[DFT (r2SCAN)] Ir2ZrGe (Cmcm): unscreened plasma energy of free electrons = 3.21 eV, least unscreened plasma energy over polarisations = 2.49 eV, lowest plasmon = 22.17 eV, sunlight absorbed by an opaque piece = 46 %, daylight through a 10 nm film = 20 %, width of hyperbolic range = 0.00 eV
[DFT (r2SCAN)] BiScUO6 (P-31c), U 4f core level, reference: uranium, in space group 63: binding energy from the valence band top = 379.87 eV, initial state part of the shift = 0.91 eV
[DFT (r2SCAN)] indium vanadate-V, +2.4% biaxial strain in the (001) plane: lattice constant a = 4.858 Å, lattice constant b = 5.771 Å, lattice constant c = 4.853 Å, density = 5.611 g/cm³, mean distance to the nearest neighbour = 1.845 Å, shortest distance from O to its first shell of neighbours = 1.752 Å; vs experimental value: unstrained InVO4 (phase not stated): density = 4.61 g/cm³ (crystalline phase)
[r2SCAN+rVV10] C14H19NO4 (P-1): nearest neighbours (C–H) = 1.08 Å, nearest neighbours (O–N) = 1.25 Å, nearest neighbours (C–N) = 1.30 Å, nearest neighbours (C–O) = 1.36 Å, nearest neighbours (C–C) = 1.38 Å
[DFT (r2SCAN)] La3ReO8 (Cmcm): electron density of states mass = 6.1 m_e, effective density of conduction states at 300 K = 3.7e+20 per cm³, distance to the next conduction band = 0.17 eV, hole mass = 4.5 m_e, hole density of states mass = 8.4 m_e, effective density of valence states at 300 K = 6.1e+20 per cm³
[DFT (r2SCAN)] ordered AuSn0.5Ge0.5 (R-3m): states at the Fermi level per eV per atom of its element (Au 5d) = 0.11, states at the Fermi level per eV per atom of its element (Sn 5s) = 0.093, states at the Fermi level per eV per atom of its element (Sn 5p) = 0.52, states at the Fermi level per eV per atom of its element (Ge 4s) = 0.054, states at the Fermi level per eV per atom of its element (Ge 4p) = 0.70
[DFT (r2SCAN)] Ba2PdAu3In4 (P-4m2): interband ε2 (0.5 eV) = 73, interband ε2 (0.75 eV) = 45, interband ε2 (1 eV) = 35, interband ε2 (1.25 eV) = 30, interband ε2 (1.5 eV) = 25, interband ε2 (2 eV) = 14
[DD-RSH-CAM] double perovskite Ca2ScSbO6, Zr at the Sc position: transition level above valence band (+1/-1) = 6.23 eV, transition level below conduction band (+1/-1) = 1.26 eV
[r2SCAN with HSE06 band edges] LaV3O9 (P21/m), interstitial vanadium, in the growth that favours it most (remark: further charges may be stable): formation energy with Fermi level at valence band top (charge +5) = -8.21 eV, formation energy with Fermi level at valence band top (charge +4) = -6.74 eV, formation energy with Fermi level at valence band top (charge +3) = -4.89 eV, formation energy with Fermi level at valence band top (charge +2) = -2.73 eV, formation energy with Fermi level at valence band top (charge +1) = 0.26 eV, formation energy with Fermi level at valence band top (charge 0) = 3.16 eV
[r2SCAN with HSE06 band edges] cubic magnesium stannide, Sb at the Sn position, in the growth that favours it most: formation energy with Fermi level at valence band top (charge +1) = -0.08 eV, formation energy with Fermi level at valence band top (charge 0) = 0.11 eV
[DFT (r2SCAN)] ScHfRh2 (P4/mmm): formation energy = -0.99 eV/atom
[DFT (r2SCAN)] HfTi4Mo3Si8 (Pmm2), Ge substituting for Si (site 2 of 4), 1 in 16 (remark: doubtful: it includes the strain energy of another functional's geometry): substitution energy = 0.12 eV
[DFT (r2SCAN)] VSb2/In2AsP (001) Schottky junction: interface energy = 0.64 J/m²
[DFT (r2SCAN)] BaPd2Si2 (Cmcm): resistivity at 300 K (a) = 32 μΩ cm, resistivity at 300 K (b) = 28 μΩ cm, resistivity at 300 K (c) = 31 μΩ cm
[r2SCAN+rVV10 with HSE06 band edges] C6H4N4O3Zn (P21/c), N vacancy, site 4e at 0.36 0.02 0.89 (remark: further charges may be stable): unpaired electrons (charge +1) = 0.00, unpaired electrons (charge 0) = 1
[HSE06 with spin–orbit coupling] BaTeF6 (Fdd2), electrons: Seebeck coefficient at 600 K (doping 1e+18 per cm³) = -717 μV/K, Seebeck coefficient at 600 K (doping 1e+19 per cm³) = -519 μV/K, Seebeck coefficient at 600 K (doping 1e+20 per cm³) = -320 μV/K, Seebeck coefficient at 600 K (doping 1e+21 per cm³) = -123 μV/K